First-principles data

r²SCAN+rVV10 predicts that matlockite-type BaHBr has a principal EFG component V_zz at the Ba site of 2.32 ×10²¹ V/m², an EFG asymmetry parameter η at the Ba site of 0.00, an absolute value of the nuclear quadrupole coupling constant of barium of 13.2 MHz, a highest pure quadrupole resonance frequency of barium of 6.62 MHz, a principal EFG component V_zz at the H site of -0.026 ×10²¹ V/m² and an EFG asymmetry parameter η at the H site of 0.00.